Calculated properties

formula; symmetry; theory; direct absorption onset at α = 1 μm⁻¹ [eV]; computed absorption onset relative to the band gap [eV]; direct absorption onset at α = 10 μm⁻¹ [eV]; 589 nm absorption coefficient due to k-conserving transitions [per μm]; ideal PCE at 0.5 μm absorber thickness (direct transitions only) [%]
C₁₄H₈Cl₅O₃PS; P1̄, #2; r2SCAN+rVV10 shifted to the HSE06 gap; 4.57; 0.03; 4.79; 0.00; 0.0